Computed values

GaAl2Sb3 (gallium aluminum antimonide) (space group No. 9), 300 K / r2SCAN+rVV10 / lattice contribution to the thermal conductivity along a within one grain of size 100 nm: 8.7 W/(m·K) / phonon thermal conductivity in the b direction inside one 100 nm grain: 7.9 W/(m·K) / κ_L along c in a single 100 nm grain: 8.6 W/(m·K)
intermetallic Zr2Pd4HgAu (space group No. 65) / rev-vdW-DF2 / ΔH_f: -0.65 eV per atom
K2UI5 (potassium uranium iodide) (space group No. 62) / r2SCAN+U / potassium electric field gradient (V_zz): 0.57 ×10²¹ V/m² / asymmetry parameter of the electric field gradient at K: 0.89 / modulus of the potassium nuclear quadrupole coupling e²Qq/h: 0.829 MHz / K NQR frequency ν_NQR (highest line): 0.466 MHz
Cs3Nb2Cl9 (space group P63/mmc) / r2SCAN+rVV10 / max. atomic-sphere spin moment m_s: 0.55 Bohr magnetons
Sr2LaSb2 (strontium lanthanum antimonide) (space group No. 164) / r2SCAN+rVV10 / total spin magnetization with SOC: 0.52 μB per formula unit
Nb2PRbSe10 (space group No. 7) / r2SCAN+rVV10 / mean energy of the filled selenium 4p states measured from the valence band edge: -3.29 eV
GaAs (gallium arsenide), Ga–Mg complex (Ga_As–Mg_Ga) / DFT-r2SCAN / binding energy E_b (Ga_As• + Mg_Ga′ ⇌ (Ga_As-Mg_Ga)×, > 0 is attractive): 0.55 eV / binding energy E_b (Ga_As× + Mg_Ga′ ⇌ (Ga_As-Mg_Ga)′, > 0 is attractive): 0.41 eV / binding energy E_b (Ga_As′ + Mg_Ga′ ⇌ (Ga_As-Mg_Ga)′′, > 0 is attractive): -0.33 eV
Ba2KNb2O9Ru (space group No. 194) / PBEsol+DMFT at 600 K / relative DMFT spectral weight of the magnetic ions at the poorer gap edge (taken as 0 for no gap or a gap set by a wide band): 0.00 %
Rb2NdBiS4 (rubidium neodymium bismuth sulfide) (space group No. 10) / r2SCAN+rVV10 / ΔH_f: -1.54 eV per atom
PtGa2Te4 (platinum gallium telluride) (space group No. 11) / r2SCAN+rVV10 / net spin moment: 0.00 Bohr magnetons per atom
C16H10AgClN4O6 (space group No. 2) / r2SCAN with spin–orbit coupling / spin splitting ΔE_VB: 0.00 meV / linear-in-k valence-band spin-splitting parameter: 0.00 eV Å / CB spin splitting: 0.00 meV / conduction-band spin-splitting constant α: 0.00 eV Å
CaAl2O4 (calcium aluminum oxide) (space group No. 59) / an estimate of Ce³⁺'s light (r2SCAN+U ΔSCF and a learned potential's force constants, scaled to measurement) / predicted energy of the 5d–4f luminescence of Ce³⁺: 3.12 eV